{"compound": "NaSrHgBi", "space_group": "P4_2/mmc", "method": "strained cells' levels (r2SCAN, without spin-orbit coupling)", "hole deformation potential [eV]": 2.5}
{"compound": "Tl2ZnSiTe4", "space_group": "I-42m", "system": "temperature: 900, bands: hse06, carriers: holes, doping: 19", "method": "strained cells' levels (r2SCAN, without spin-orbit coupling)", "hole deformation potential [eV]": 2.5}
{"compound": "CuBS2", "space_group": "I-42d", "method": "strained cells' levels (r2SCAN, without spin-orbit coupling)", "hole deformation potential [eV]": 0.8}